At the rVV10 level, C18H10Cl2O2S2 (space group P-1) shows a conventional cell volume of 372.2 Å³ and a number of formula units Z of 1.